We ran r²SCAN on Ca2RuInN [P4/mmm, no. 123] and found that its DOS(EF) is 0.26 per eV per atom.

When ruarsite (RuAsS) [P21/c] is calculated with r²SCAN+rVV10, the enthalpy of formation is -0.62 eV per atom.

We ran PET-OMAD-S (machine-learned potential) on MgAg2Zn3 [P6/mmm] (remark: without LO-TO splitting) and found that its highest-frequency Γ mode without LO–TO splitting is 270 cm^-1.

We ran r²SCAN on HfZrO4 [I-4m2, no. 119] and found that its crystal density is 6.51 g/cm³, its formation energy ΔEcp relative to the most competing phases is 41 meV atom⁻¹ and its cohesive energy per atom is 7.63 eV per atom.

We ran r²SCAN shifted to the HSE06 gap on Ti2PdPtSn2 [Pm] and found that its refractive index n (λ → ∞) is 4.37, its high-frequency dielectric constant ε∞ is 19.1, its RI at 589 nm is 6.54, its zero-frequency electronic birefringence Δn(0) is 0.003, its optical anisotropy Δn (589 nm) is 0.177 and its energy at which direct absorption first reaches 1 per micrometre is 1.51 eV.

We ran r²SCAN on NaCuMgS2 [P2/c, no. 13] and found that its effective mass of holes at an angle of 6° to [101] is 0.99 mₑ, its b-axis hole mass mh,b is 1.5 mₑ and its effective mass of holes at an angle of 7° to [10−1] is 2.9 mₑ.

We ran r²SCAN on USi3 [Pm-3m, no. 221] (+1.5% biaxial strain in the (001) plane, other dimensions held) and found that its DOS within ~0.2 eV of EF is 0.711 states/eV per atom, its Fermi-surface average of vF is 4.337 10⁵ m/s, its strain energy Es is 7.140 meV atom⁻¹ and its direction-averaged in-plane stress σip (positive for tension) is 4.505 GPa.

We ran r²SCAN on Ag2CrV2S6 [C2/m, no. 12] and found that its 3p-projected electron count per S site in the occupied bands is 4.6 and its occupied S 3p band center relative to the valence band maximum is -3.38 eV.